Simulation summary

According to r2SCAN, MgZn2O3 [P-4m2] has a unit cell volume of 141.8 Å³ and a number of atoms in the cell of 12.

According to PBEsol, tetragonal HfZrPb2O6 [I4/m] has a unit cell volume of 275.7 Å³, a number of atoms in the cell of 20 and a volume per atom of 13.79 Å³.

According to r2SCAN, cubic PbTi3B [Pm-3m] has a unit cell volume of 81.49 Å³ and a number of formula units Z of 1.

At the PET-OMat-S (machine-learned potential) level, tetragonal CeBC [I4mm] shows a unit cell volume of 95.19 Å³ and a number of formula units Z of 2.